First-principles data

r²SCAN+rVV10 gives BrCr2IS2 (space group Pmm2) (at T = 600 K) a median vg of heat-carrying phonons along the κ_max direction of 2.0 km s⁻¹ and a median phonon scattering time for heat-carrying modes in the direction of best heat conduction of 7.3 ps.
r²SCAN predicts that BaSb2O6 (space group P-31m) (at 600 K) has a median group velocity of heat-carrying phonons along the direction of lowest thermal conductivity of 1.6 km s⁻¹ and a median lifetime of heat-carrying phonons along the direction of lowest thermal conductivity of 6.7 ps.
r²SCAN predicts that Ba2HfO2S2 (space group I4/mmm) (at T = 300 K) has a median group velocity of heat-carrying phonons along the direction of lowest thermal conductivity of 1.7 km s⁻¹ and a median lifetime of heat-carrying phonons along the direction of lowest thermal conductivity of 9.1 ps.